First-principles data

HSE run on TlOsO4 (space group I41/a) finished: calculated electronic band gap = 1.11 eV
r²SCAN run on K3SrPu2O9 (space group #8) finished: calculated electronic band gap = 0.62 eV
HSE run on Mg2Cd2HgSe5 (space group Imm2) finished: calculated electronic band gap = 1.86 eV
HSE run on KPrGeSe4 (space group P21) (remark: 4f levels left out) finished: calculated electronic band gap = 2.52 eV
HSE run on Rb2WMoN4 (space group #82) finished: calculated electronic band gap = 0.00 eV
LDA run on AuAgCl6 (space group #149), shear strain of +3.38% between the [0001] and [1-100] directions finished: calculated electronic band gap = 0.00 eV
r²SCAN+rVV10 run on CdHSF (space group P63mc) finished: calculated electronic band gap = 2.17 eV
HSE run on ZnIn2Se3S (space group #1) finished: calculated electronic band gap = 2.06 eV
HSE06+D3 run on SbN9 (space group #148), P = 2 GPa finished: calculated electronic band gap = 3.60 eV
LDA run on KTlGe (space group #187) finished: calculated electronic band gap = 0.00 eV
HSE run on Lu2NiTiO6 (space group R-3) finished: calculated electronic band gap = 4.46 eV
rVV10 run on HfV2SnS8 (space group #10), ferromagnetic (001) sheets with alternating magnetization finished: calculated electronic band gap = 0.00 eV
HSE run on RbAgS3 (space group C2/c), (001) surface, 7.0 Å film finished: calculated electronic band gap = 2.78 eV
optB88-vdW run on SnZn3Se3Te (space group #160) finished: calculated electronic band gap = 0.00 eV
r²SCAN run on Sc2Ru4Ga3 (space group C2/m) finished: calculated electronic band gap = 0.00 eV
HSE run on Na6TiCl8 (space group #166) finished: calculated electronic band gap = 2.90 eV